{"compound": "GeB2Se5", "space_group": "P-4m2", "method": "r2SCAN+rVV10", "unit cell volume [Å³]": 174.6, "number of atoms in the cell": 8}
{"compound": "C₂H₆Mg", "space_group": "P2₁/c", "method": "r2SCAN+D3(BJ)", "unit cell volume [Å³]": 148.9, "number of formula units Z": 2, "volume per atom [Å³]": 8.274}
{"compound": "K1 P2 Tl1 Zn2", "space_group": "P3̄m1", "method": "PBEsol", "unit cell volume [Å³]": 139.4, "number of formula units Z": 1, "volume per atom [Å³]": 23.24}
{"compound": "Ni1 Pd1 Si2", "space_group": "P2₁/m", "method": "PBEsol", "unit cell volume (Z = 2) [Å³]": 105.9}
{"compound": "Cr1 Cu2 Fe1 Pd2 Pt2", "space_group": "C222", "method": "r²SCAN", "remark": "not the ground state", "unit cell volume [Å³]": 220.2, "number of atoms in the cell": 16, "volume per atom [Å³]": 13.77}
{"compound": "Pb3 S2 Se1", "space_group": "P3̄m1", "method": "PBEsol", "unit cell volume (Z = 1) [Å³]": 158.7}
{"compound": "In5AsSb4", "space_group": "Cmmm", "method": "PBEsol", "unit cell volume [Å³]": 521.6, "number of formula units Z": 2}
{"compound": "Mg4GeSe5", "space_group": "I4/m", "method": "HSEsol", "unit cell volume (20 atoms) [Å³]": 408.8}